Simulation summary

compound & space group & system & theory & result & expt. \\
\hline
DyRh2Si2 & I4/mmm & - & r²SCAN & energy above the ground-state hull 0.0 meV per atom; total DOS at the Fermi energy 0.43 per eV per atom; unrenormalized Sommerfeld coefficient γ$_0$ 5.05 mJ/(mol K²); theoretical density 8.72 g cm⁻³ & - \\
Fe$_4$Co$_3$ & R3m & - & r²SCAN & energy above the ground-state hull 66 meV per atom; cohesion energy 4.83 eV atom⁻¹; total DOS at the Fermi energy 0.45 per eV per atom; unrenormalized Sommerfeld coefficient γ$_0$ 7.49 mJ/(mol K²); theoretical density 8.34 g cm⁻³ & - \\
B2 LiTl & - & - & r²SCAN & energy above the ground-state hull 0.0 meV per atom; cohesion energy 2.08 eV atom⁻¹; total DOS at the Fermi energy 0.33 per eV per atom; unrenormalized Sommerfeld coefficient γ$_0$ 1.56 mJ/(mol K²); theoretical density 8.57 g cm⁻³; ΔH$_f$ (incl. SOC) -0.296 eV atom⁻¹ & formation enthalpy = -53.6 kJ/mol, or -0.278 eV/atom (B2) \\
OsTe2 & Pnnm & - & r²SCAN & vibrational entropy at 50 K 8.1 J/(mol K); vibrational entropy at 100 K 32.4 J/(mol K); vibrational entropy at 200 K 73.5 J/(mol K); vibrational entropy at 298 K 101.1 J/(mol K); vibrational entropy at 600 K 152.1 J/(mol K); vibrational entropy at 1000 K 189.9 J/(mol K) & - \\
La$_4$CoAg$_2$ & C2/m & - & r²SCAN & energy above the ground-state hull 63 meV per atom; cohesion energy 3.86 eV atom⁻¹; total DOS at the Fermi energy 0.74 per eV per atom; unrenormalized Sommerfeld coefficient γ$_0$ 12.11 mJ/(mol K²); theoretical density 6.81 g cm⁻³ & - \\
Ba$_5$Zn$_5$In & P$\bar{6}$m2 & - & r²SCAN & energy above the ground-state hull 4 meV per atom; cohesion energy 2.09 eV atom⁻¹; total DOS at the Fermi energy 0.67 per eV per atom; unrenormalized Sommerfeld coefficient γ$_0$ 17.4 mJ/(mol K²); theoretical density 5.32 g cm⁻³ & - \\
Ca$_{15}$SnC$_{16}$N$_{32}$ & R3m & - & a learned potential, harmonic, at constant volume, on a structure that the potential relaxed and DFT didn't & harmonic vibrational heat capacity at T = 298 K using a machine-learning force field (MLFF) 1082 J/(mol K) & - \\
Y$_3$CuSiSe$_7$ & P6$_3$ & - & r²SCAN & vibrational entropy at 50 K 52 J/(mol K); vibrational entropy at 100 K 158 J/(mol K); vibrational entropy at 200 K 322 J/(mol K); vibrational entropy at 298 K 431 J/(mol K); vibrational entropy at 600 K 634 J/(mol K); vibrational entropy at 1000 K 785 J/(mol K) & - \\
Ti$_6$O & P$\bar{3}$1m & -3.6% equibiaxial strain in (11$\bar{2}$0), other strain components zero & PBEsol+DMFT & electronic specific heat coefficient 13.937 mJ/(mol K²) & - \\
LaMg$_4$ & I4/m & - & r²SCAN & energy above the ground-state hull 66 meV per atom; cohesion energy 2.22 eV atom⁻¹; total DOS at the Fermi energy 0.46 per eV per atom; unrenormalized Sommerfeld coefficient γ$_0$ 5.45 mJ/(mol K²); theoretical density 2.98 g cm⁻³ & - \\
Mg$_2$NiCu & Fm$\bar{3}$m & - & r²SCAN & energy above the ground-state hull 66 meV per atom; cohesion energy 3.06 eV atom⁻¹; total DOS at the Fermi energy 0.41 per eV per atom; unrenormalized Sommerfeld coefficient γ$_0$ 3.84 mJ/(mol K²); theoretical density 4.92 g cm⁻³ & - \\
Ga$_2$Sn$_3$ & R$\bar{3}$c & - & r²SCAN & energy above the ground-state hull 215 meV per atom; cohesion energy 2.88 eV atom⁻¹; total DOS at the Fermi energy 0.54 per eV per atom; unrenormalized Sommerfeld coefficient γ$_0$ 6.40 mJ/(mol K²); theoretical density 6.66 g cm⁻³; ΔH$_f$ (incl. SOC) 0.218 eV atom⁻¹ & - \\
Sc4Co3Ga & P4/mmm & - & r²SCAN & energy above the ground-state hull 20 meV per atom; cohesion energy 4.54 eV atom⁻¹; total DOS at the Fermi energy 0.52 per eV per atom; unrenormalized Sommerfeld coefficient γ$_0$ 9.84 mJ/(mol K²); theoretical density 5.32 g cm⁻³ & - \\
ZrIrNiSn & R3m & - & PBEsol+DMFT & electronic specific heat coefficient 10.324 mJ/(mol K²) & - \\
Hf$_2$ZrCo$_4$As$_4$ & Pm & - & r²SCAN & energy above the ground-state hull 80 meV per atom; cohesion energy 5.08 eV atom⁻¹; total DOS at the Fermi energy 0.33 per eV per atom; unrenormalized Sommerfeld coefficient γ$_0$ 8.6 mJ/(mol K²); theoretical density 9.43 g cm⁻³; ΔH$_f$ (incl. SOC) -0.648 eV atom⁻¹ & - \\
WRuN$_2$ & P3m1 & - & PBEsol+DMFT & electronic specific heat coefficient 6.756 mJ/(mol K²) & - \\
Cu$_3$Cr$_4$Te$_8$ & Imm2 & - & r²SCAN & energy above the ground-state hull 12 meV per atom; cohesion energy 3.28 eV atom⁻¹; total DOS at the Fermi energy 0.22 per eV per atom; unrenormalized Sommerfeld coefficient γ$_0$ 7.8 mJ/(mol K²); theoretical density 6.46 g cm⁻³; ΔH$_f$ (incl. SOC) -0.355 eV atom⁻¹ & - \\
Mg6HgCd2 & P-62m & - & r²SCAN & energy above the ground-state hull 0.0 meV per atom; cohesion energy 1.57 eV atom⁻¹; total DOS at the Fermi energy 0.28 per eV per atom; unrenormalized Sommerfeld coefficient γ$_0$ 5.85 mJ/(mol K²); theoretical density 4.94 g cm⁻³; ΔH$_f$ (incl. SOC) -0.157 eV atom⁻¹ & - \\
CaCuO$_3$ & Pnma & - & r2SCAN, harmonic & first phonon band gap edge ratio from r2SCAN (upper/lower, 1 when there is no gap) 1; r2SCAN-calculated energy of zero-point motion 56.6 meV per atom; entropy of lattice vibrations at 298 K at the r2SCAN level 103.5 J/(mol K); harmonic ρc_v(298 K) from r2SCAN 3.26 MJ/(m³·K) & - \\
LaYIr$_2$B$_2$N$_2$ & P4mm & - & r²SCAN & energy above the ground-state hull 20 meV per atom; cohesion energy 6.78 eV atom⁻¹; total DOS at the Fermi energy 0.21 per eV per atom; unrenormalized Sommerfeld coefficient γ$_0$ 3.92 mJ/(mol K²); theoretical density 10.11 g cm⁻³; ΔH$_f$ (incl. SOC) -1.244 eV atom⁻¹ & - \\
Sc$_2$NiPt$_9$ & P4/mmm & - & r²SCAN & energy above the ground-state hull 19 meV per atom; cohesion energy 6.08 eV atom⁻¹; total DOS at the Fermi energy 0.85 per eV per atom; unrenormalized Sommerfeld coefficient γ$_0$ 24.0 mJ/(mol K²); theoretical density 17.21 g cm⁻³; ΔH$_f$ (incl. SOC) -0.734 eV atom⁻¹ & - \\
Ba$_8$BiP$_4$ & C2/m & - & r2SCAN+rVV10 & energy above the ground-state hull 113 meV per atom; cohesion energy 3.77 eV atom⁻¹; total DOS at the Fermi energy 0.18 per eV per atom; unrenormalized Sommerfeld coefficient γ$_0$ 5.3 mJ/(mol K²); theoretical density 3.80 g cm⁻³; ΔH$_f$ (incl. SOC) -1.115 eV atom⁻¹ & - \\
Ni$_2$PdSi & Cmcm & - & r²SCAN & energy above the ground-state hull 44 meV per atom; cohesion energy 4.97 eV atom⁻¹; total DOS at the Fermi energy 0.51 per eV per atom; unrenormalized Sommerfeld coefficient γ$_0$ 4.84 mJ/(mol K²); theoretical density 8.67 g cm⁻³ & - \\
TiNi$_4$Pt & F$\bar{4}$3m & - & r²SCAN & energy above the ground-state hull 48 meV per atom; cohesion energy 5.23 eV atom⁻¹; total DOS at the Fermi energy 0.71 per eV per atom; unrenormalized Sommerfeld coefficient γ$_0$ 9.96 mJ/(mol K²); theoretical density 11.05 g cm⁻³; ΔH$_f$ (incl. SOC) -0.394 eV atom⁻¹ & - \\